Calculated properties

AlRhZr (Pnma) by r²SCAN => E_above_hull 0.0 meV/atom, cohesive energy 5.84 eV/atom, Fermi-level density of states 0.52 per eV per atom, unrenormalised electronic heat capacity coefficient 3.66 mJ/(mol K²), D_calc 7.13 g/cc
Ga2Ni4ZrLa (P-6m2) by r²SCAN => E_above_hull 47 meV/atom, cohesive energy 4.75 eV/atom, Fermi-level density of states 0.75 per eV per atom, unrenormalised electronic heat capacity coefficient 14.08 mJ/(mol K²), D_calc 7.78 g/cc
perovskite NiEuO3 (Pnma) by r²SCAN+U => E_above_hull 0.0 meV/atom, Fermi-level density of states 0.18 per eV per atom, unrenormalised electronic heat capacity coefficient 2.10 mJ/(mol K²), D_calc 7.91 g/cc
NbSrTeO6 (P-31c) by r²SCAN => E_above_hull 132 meV/atom, cohesive energy 5.33 eV/atom, Fermi-level density of states 0.38 per eV per atom, unrenormalised electronic heat capacity coefficient 8.01 mJ/(mol K²), D_calc 5.03 g/cc, heat of formation with spin-orbit effects included -2.264 eV/atom
Pd8Cr2As (Immm) by r²SCAN => E_above_hull 69 meV/atom, cohesive energy 4.06 eV/atom, Fermi-level density of states 0.61 per eV per atom, unrenormalised electronic heat capacity coefficient 15.8 mJ/(mol K²), D_calc 10.11 g/cc
Ga8Pt6Ge (R-3) by r²SCAN => E_above_hull 52 meV/atom, cohesive energy 4.63 eV/atom, Fermi-level density of states 0.19 per eV per atom, unrenormalised electronic heat capacity coefficient 6.6 mJ/(mol K²), D_calc 12.07 g/cc, heat of formation with spin-orbit effects included -0.558 eV/atom
Sn7Pt2Ba3 (Cmmm) by r²SCAN => E_above_hull 87 meV/atom, cohesive energy 4.02 eV/atom, Fermi-level density of states 0.53 per eV per atom, unrenormalised electronic heat capacity coefficient 15.1 mJ/(mol K²), D_calc 7.86 g/cc, heat of formation with spin-orbit effects included -0.657 eV/atom
Au4Ag3Ge (I4/mmm) by r²SCAN => E_above_hull 84 meV/atom, cohesive energy 3.25 eV/atom, Fermi-level density of states 0.27 per eV per atom, unrenormalised electronic heat capacity coefficient 5.20 mJ/(mol K²), D_calc 14.07 g/cc, heat of formation with spin-orbit effects included 0.024 eV/atom